First-principles data

formula & space group & case & functional & result \\
\hline
TlFr$_{2}$SbI$_{6}$ & Fm$\bar{3}$m & - & r2SCAN + spin-orbit coupling & valence-band spin splitting 0.00 meV; coefficient α of the SOC-induced valence-band spin splitting 0.00 eV Å; conduction-band split-off energy 0.80 eV; CB spin splitting 0.00 meV; CB spin-splitting coefficient α 0.00 eV Å \\
Heusler InNi$_{2}$Mg & - & - & TM & E$_{form}$ -0.2 eV atom⁻¹ \\
ZrSe2 & R-3m & - & r2SCAN+rVV10 & ratio of bulk to shear moduli (K/G) 1.96; v$_{l}$ 3.24 km s⁻¹; shear wave velocity 1.79 km s⁻¹; mean sound speed 1.99 km s⁻¹; T$_{D}$ 199 K; minimum lattice thermal conductivity 0.43 W/mK \\
BaAg2Ge2 & I4/mmm & (101) surface & r²SCAN & surface energy γ 0.8 J/m^2 \\
Y2TaRu3 & Cmmm & 99Ru Mössbauer spectrum & r²SCAN & average isomer shift relative to Ru metal -0.12 mm/s \\
Pt$_{2}$ZrSc$_{3}$ & Pmc2$_{1}$ & - & r²SCAN & bulk elastic modulus 106 GPa \\
NbZr$_{4}$N$_{7}$ & C2/m & - & HSE & net magnetization 0.0 μB per atom \\
Cr$_{5}$CsS$_{8}$ & C2/m & - & r²SCAN & u$_{rms}$(S) along a at 298 K 0.080 Å; u$_{rms}$(S) along b at 298 K 0.076 Å; u$_{rms}$,∥c(S, 298 K) 0.082 Å \\